r2SCAN, harmonic, at constant volume run on orthorhombic Sr₉Mg₄Sb₉ (Pbam) finished: C_V(298 K) from r2SCAN harmonic phonons = 532 J/(mol K)
r2SCAN, harmonic, at constant volume run on NaLi4F5 (R-3m) finished: C_V(298 K) from r2SCAN harmonic phonons = 207 J/(mol K)
r2SCAN, harmonic, at constant volume run on rhombohedral MnCo₂Al₄ (R3̄m) finished: C_V(298 K) from r2SCAN harmonic phonons = 151.9 J/(mol K)
r2SCAN+rVV10, harmonic, at constant volume run on tetragonal MgHf₉Ga₂Sb₄ (I4̄2m), element: Sb finished: C_V(298 K) from r2SCAN harmonic phonons = 382 J/(mol K)
r2SCAN, harmonic, at constant volume run on cubic Tb₆Mg₂₃ (Fm3̄m) finished: C_V(298 K) from r2SCAN harmonic phonons = 679 J/(mol K)
r2SCAN, harmonic, at constant volume run on triclinic Cs₂MgTiMo₄O₁₆ (P1̄) finished: C_V(298 K) from r2SCAN harmonic phonons = 454 J/(mol K)
r2SCAN, harmonic, at constant volume run on hexagonal TiBeSi (P6₃/mmc) finished: C_V(298 K) from r2SCAN harmonic phonons = 56.7 J/(mol K)
r2SCAN, harmonic, at constant volume run on trigonal Hf₂(CN₂)N₂ (P3̄m1) finished: C_V(298 K) from r2SCAN harmonic phonons = 119.0 J/(mol K)
r2SCAN, harmonic, at constant volume run on Ba2LaAuO4(O2) (Pc) finished: C_V(298 K) from r2SCAN harmonic phonons = 211 J/(mol K)
r2SCAN, harmonic, at constant volume run on orthorhombic CsSnBi (Pnma) finished: C_V(298 K) from r2SCAN harmonic phonons = 73.8 J/(mol K)
r2SCAN, harmonic, at constant volume run on tetragonal Ba₂NbO₄ (P4/mmm) finished: C_V(298 K) from r2SCAN harmonic phonons = 147.7 J/(mol K)
r2SCAN+rVV10, harmonic, at constant volume run on MgBe4Se5 (I-4), element: Mg finished: C_V(298 K) from r2SCAN harmonic phonons = 205 J/(mol K)
r2SCAN+rVV10, harmonic, at constant volume run on Cu2Hg2SnSe5 (C2) finished: C_V(298 K) from r2SCAN harmonic phonons = 240 J/(mol K)
r2SCAN, harmonic, at constant volume run on β-ZrSi (Cmcm) finished: C_V(298 K) from r2SCAN harmonic phonons = 43.6 J/(mol K)
r2SCAN, harmonic, at constant volume run on K2BaO2 (P-3m1) finished: C_V(298 K) from r2SCAN harmonic phonons = 116.5 J/(mol K)
r2SCAN, harmonic, at constant volume run on orthorhombic MnB₄ (Pnnm) finished: C_V(298 K) from r2SCAN harmonic phonons = 69.0 J/(mol K)
r2SCAN, harmonic, at constant volume run on CaNi4P2 (P42/mnm) finished: C_V(298 K) from r2SCAN harmonic phonons = 156.1 J/(mol K)
r2SCAN+rVV10, harmonic, at constant volume run on tetragonal AlAsO₄ (I4̄) finished: C_V(298 K) from r2SCAN harmonic phonons = 99.0 J/(mol K)
r2SCAN+rVV10, harmonic, at constant volume run on rhombohedral YGeTe₃ (R3̄) finished: C_V(298 K) from r2SCAN harmonic phonons = 120.0 J/(mol K)
r2SCAN, harmonic, at constant volume run on monoclinic Ho₂O₂(SO₄) (C2/c) finished: C_V(298 K) from r2SCAN harmonic phonons = 156.6 J/(mol K)
r2SCAN, harmonic, at constant volume run on orthorhombic Pd₃Sn₂P (Cmc2₁) finished: C_V(298 K) from r2SCAN harmonic phonons = 142.8 J/(mol K)
r2SCAN, harmonic, at constant volume run on nacaphite (Na₂Ca(PO₄)F) finished: C_V(298 K) from r2SCAN harmonic phonons = 167.4 J/(mol K)
r2SCAN, harmonic, at constant volume run on trigonal MgAl₂₈O₄₂ (P3) finished: C_V(298 K) from r2SCAN harmonic phonons = 1129 J/(mol K)
r2SCAN, harmonic, at constant volume run on tetragonal Pd₄Cu₃Si (I4/mmm) finished: C_V(298 K) from r2SCAN harmonic phonons = 188.0 J/(mol K)